DFT results

At the r2SCAN level, orthorhombic Ge$_2$IrPd (space group Pmc2$_1$, orthorhombic) shows a unit cell volume (8 atoms) of 126.8 Å³ and a volume per atom of 15.85 Å³.

According to LDA, tetragonal AlPb$_2$ (space group I4/mmm, tetragonal) has a unit cell volume (6 atoms) of 153.5 Å³ and a volume per atom of 25.58 Å³.

At the PET-OMat-S (machine-learned potential) level, C15 LaRu$_2$ shows a unit cell volume (24 atoms) of 457.3 Å³ and a volume per atom of 19.06 Å³.

At the PET-MAD-S 1.6 (machine-learned potential) level, cubic polonium dioxide (space group Fm-3m, cubic) shows a unit cell volume (Z = 4) of 162.7 Å³ and a volume per atom of 13.56 Å³.

At the r2SCAN level, cubic AuCuGaSc (space group F-43m, cubic) shows a unit cell volume of 258.1 Å³ and a number of atoms in the cell of 16.

According to PBEsol, Ba2LaTaO6 (space group Pmm2) has a unit cell volume (10 atoms) of 177.0 Å³.

According to HSE06, hexagonal potassium hexafluoromanganate(IV) (space group P6$_3$mc, hexagonal) has a unit cell volume of 272.2 Å³ and a number of atoms in the cell of 18.

At the r²SCAN+D4 level, tetragonal CaLi$_2$OS (space group P4/mmm, tetragonal) shows a unit cell volume (5 atoms) of 71.89 Å³ and a volume per atom of 14.38 Å³.

According to HSE06+D3, WSeS (space group P-3m1) has a unit cell volume of 106.9 Å³ and a number of atoms in the cell of 6.

At the PBEsol level, AlCZr$_2$ MAX phase (space group P6$_3$/mmc, hexagonal) shows a unit cell volume of 135.9 Å³, a number of atoms in the cell of 8 and a volume per atom of 16.99 Å³.

According to PBEsol, PbSiO4 (space group P2221) has a unit cell volume of 216.1 Å³ and a number of atoms in the cell of 12.

At the vdW-DF3-opt2 level, trigonal H$_3$LiN$_4$W$_2$ (space group P3m1, trigonal) shows a unit cell volume (Z = 1) of 94.30 Å³ and a volume per atom of 9.430 Å³.

According to SevenNet-l3i5 (machine-learned potential), In2GaAl3Sb6 (space group P31m) has a unit cell volume of 384.0 Å³ and a number of formula units Z of 1.

At the r2SCAN level, orthorhombic Ga$_2$GeO$_5$ (space group Cmcm, orthorhombic) shows a unit cell volume of 342.1 Å³ and a number of atoms in the cell of 32.

At the Stillinger-Weber (force field) level, rhombohedral ordered HgSe$_{0.2}$Te$_{0.8}$ (space group R3m, rhombohedral) shows a unit cell volume (hexagonal axes, 30 atoms) of 975.9 Å³ and a volume per atom of 32.53 Å³.

According to MACE-MPA-0 (machine-learned potential), tetragonal CrCuGa$_2$Ir$_2$V$_2$ (space group P-4m2, tetragonal) has a unit cell volume (Z = 1) of 108.1 Å³.

According to r²SCAN+rVV10, orthorhombic CsH$_3$K$_2$ (space group Immm, orthorhombic) has a unit cell volume of 312.6 Å³ and a number of formula units Z of 2.

According to HSEsol, monoclinic CoGeZr$_2$ (space group P2$_1$/m, monoclinic) has a unit cell volume of 137.5 Å³ and a number of formula units Z of 2.

At the r²SCAN+rVV10 level, trigonal GeHf$_4$S$_7$Se$_3$ (space group P3m1, trigonal) shows a unit cell volume of 339.1 Å³, a number of formula units Z of 1 and a volume per atom of 22.61 Å³.

According to SCAN, gamma-CuTi-type AgTi has a unit cell volume (4 atoms) of 67.87 Å³.

At the r2SCAN level, orthorhombic Hg$_2$Pb$_2$SeTe$_3$ (space group Fmm2, orthorhombic) shows a unit cell volume of 1267 Å³ and a number of formula units Z of 4.

According to RPBE, pyrochlore ytterbium titanate has a unit cell volume of 1066 Å³ and a number of atoms in the cell of 88.

According to r2SCAN, ferroelectric orthorhombic hafnium oxide has a unit cell volume (12 atoms) of 133.5 Å³.

According to HSE06, triclinic CuI$_6$Na (space group P-1, triclinic) has a unit cell volume of 360.3 Å³ and a number of atoms in the cell of 8.